Simulation summary

r2SCAN+rVV10 predicts that BaUZrS6 (P-31c, trigonal) has a 3p orbital population per S atom (occupied states) of 4.6 and a VBM-referenced center of mass of the occupied S 3p partial DOS of -1.67 eV.